Calculated properties

GGA-PBE run on monoclinic Mg2ZnO3 (C2/m, No. 12) finished: volume of the unit cell (Z = 4) = 234.9 Å³